Simulation summary

r²SCAN+U gives rhombohedral CoSn(BO3)2 (R-3) an isochoric heat capacity (50 K) of 14 J/(mol K), an isochoric heat capacity (100 K) of 53 J/(mol K), an isochoric heat capacity (200 K) of 116 J/(mol K), an isochoric heat capacity (298 K) of 155 J/(mol K), an isochoric heat capacity (600 K) of 210 J/(mol K) and an isochoric heat capacity (1000 K) of 233 J/(mol K).
DFT-r2SCAN gives tetragonal Hf3Pd4Bi2Sb2 (I-42m) an isochoric heat capacity (50 K) of 108 J/(mol K), an isochoric heat capacity (100 K) of 205 J/(mol K), an isochoric heat capacity (200 K) of 253 J/(mol K), an isochoric heat capacity (298 K) of 265 J/(mol K), an isochoric heat capacity (600 K) of 272 J/(mol K) and an isochoric heat capacity (1000 K) of 274 J/(mol K).
r²SCAN+U predicts that rhombohedral Mn2ZrSnO6 (R3) has an isochoric heat capacity (50 K) of 26 J/(mol K), an isochoric heat capacity (100 K) of 83 J/(mol K), an isochoric heat capacity (200 K) of 160 J/(mol K), an isochoric heat capacity (298 K) of 198 J/(mol K), an isochoric heat capacity (600 K) of 234 J/(mol K) and an isochoric heat capacity (1000 K) of 244 J/(mol K).
r²SCAN+rVV10 gives Ba2SrIn2As4 (C2/m) an isochoric heat capacity (50 K) of 107.1 J/(mol K), an isochoric heat capacity (100 K) of 176.4 J/(mol K), an isochoric heat capacity (200 K) of 210.6 J/(mol K), an isochoric heat capacity (298 K) of 217.8 J/(mol K), an isochoric heat capacity (600 K) of 223.2 J/(mol K) and an isochoric heat capacity (1000 K) of 224.1 J/(mol K).